Simulation summary

r2SCAN meta-GGA run on BaGa(BO3)F2 in P63/m, neutral Ga vacancy, Ga-rich finished: E_f = 9.76 eV
MS1 run on Ti₂CF₂, neutral F monovacancy in a sheet, 45-atom cell, from the pure elements (remark: doubtful: it includes the strain energy of another functional's geometry) finished: E_f = 5.34 eV
vdW-DF-cx run on PtV2Se6 in C2/m, neutral V interstitial, 27-atom cell, from the pure elements (remark: doubtful: it includes the strain energy of another functional's geometry) finished: E_f = -0.30 eV
PET-MAD-S 1.6 (machine-learned potential) run on Zr4InC2Se in P-6m2, neutral Zr vacancy (site 1 of 2), 32-atom cell, from the pure elements finished: E_f = 4.28 eV
r²SCAN+U run on scandium vanadium oxide (Sc₇V₉O₂₄) in P1, No. 1, neutral vanadium monovacancy, V-rich finished: E_f = 3.89 eV
GGA-PBEsol run on intermetallic Ni₆AuAg₃In₂ in P3m1, No. 156, neutral Ni monovacancy (next to 2 Ag, 1 Au, 3 In and 4 Ni), 36-atom cell, from the pure elements finished: E_f = 0.71 eV
DFT-LDA run on yttrium scandium indium nitride (Y₃Sc₄InN₈) in P4̄m2, No. 115, neutral N monovacancy (site 4 of 4), 32-atom cell, from the pure elements (remark: doubtful: it includes the strain energy of another functional's geometry) finished: E_f = 2.98 eV
GGA-PBEsol run on lithium aluminum gallium oxide (Li₃AlGa₂O₆) in Cm, No. 8, neutral O monovacancy (site 2 of 4), 36-atom cell, from the pure elements finished: E_f = 2.98 eV
GGA-PBEsol run on intermetallic Rh₂Ni₅Al₇ in P2/m, No. 10, neutral Al-on-Ni antisite (site 2 of 3), 28-atom cell, from the pure elements finished: E_f = 1.56 eV
HSE06 hybrid DFT run on intermetallic RuCo₂Ni₃Al₆ in I4mm, No. 107, neutral Al monovacancy (site 2 of 3), 24-atom cell, from the pure elements (remark: doubtful: it includes the strain energy of another functional's geometry) finished: E_f = 3.54 eV
r2SCAN meta-GGA run on titanium niobium nitride (Ti₇NbN₈) in Fm3̄m, No. 225, neutral N monovacancy, site 24e at 0.25 0 0, N-rich finished: E_f = 2.73 eV
GGA-PBEsol run on nickel gallium selenide (Ni₅GaSe₂), neutral Se monovacancy in a sheet, 32-atom cell, from the pure elements finished: E_f = 2.71 eV